DFT results

* HfVB2 in P4/mmm: r2SCAN meta-GGA minimum optical phonon frequency ω_min at the Γ point (imaginary modes negative) 192.1 cm-1, ab-plane electron-phonon resistivity at 300 K 9.761 μΩ cm, phonon contribution to the c-axis resistivity at 300 K 10.29 μΩ cm, electron-phonon coupling constant λ 0.366, electron mean free path (EMFP) at 300 K 9.841 nm
* MgCdS2 in P-4m2, +3% biaxial strain in the (001) plane: GGA-PBEsol minimum optical phonon frequency ω_min at the Γ point (imaginary modes negative) 88.25 cm-1, lattice thermal conductivity (κ_xx + κ_yy + κ_zz)/3 at 300 K 11.34 W/mK, lattice thermal conductivity κ_⊥ (normal to c) at 300 K 12.61 W/mK, κ_ph ∥ c at 300 K 8.806 W/mK, orientation-averaged phonon thermal conductivity at 300 K for isotopically pure material 11.70 W/mK
* Ti3Mo3Al2C4 in P3m1: MACE-MPA-0 (machine-learned potential) minimum optical phonon frequency ω_min at the Γ point (imaginary modes negative) 63.04 cm-1
* InP, [111] axis strained by +2%, remaining dimensions unchanged: DFT-LDA minimum optical phonon frequency ω_min at the Γ point (imaginary modes negative) 298.8 cm-1
* half-Heusler TaFeSb in F-43m: TPSS minimum optical phonon frequency ω_min at the Γ point (imaginary modes negative) 183.8 cm-1
* SnGeSeTe in R3m, [0001] axis strained by +3%, remaining dimensions unchanged: MACE-MPA-0 (machine-learned potential) minimum optical phonon frequency ω_min at the Γ point (imaginary modes negative) 52.88 cm-1
* rhombohedral LaOF: GGA-PBEsol minimum optical phonon frequency ω_min at the Γ point (imaginary modes negative) 101.7 cm-1, lattice thermal conductivity (κ_xx + κ_yy + κ_zz)/3 at 300 K 6.899 W/mK, lattice thermal conductivity κ_⊥ (normal to c) at 300 K 8.024 W/mK, κ_ph ∥ c at 300 K 4.652 W/mK, orientation-averaged phonon thermal conductivity at 300 K for isotopically pure material 6.900 W/mK
* O3-NaRhO2 in R-3m, -4.5% equibiaxial strain in (0001): GGA-PBEsol minimum optical phonon frequency ω_min at the Γ point (imaginary modes negative) 186.0 cm-1, lattice thermal conductivity (κ_xx + κ_yy + κ_zz)/3 at 300 K 38.58 W/mK, lattice thermal conductivity κ_⊥ (normal to c) at 300 K 53.00 W/mK, κ_ph ∥ c at 300 K 9.724 W/mK, orientation-averaged phonon thermal conductivity at 300 K for isotopically pure material 38.61 W/mK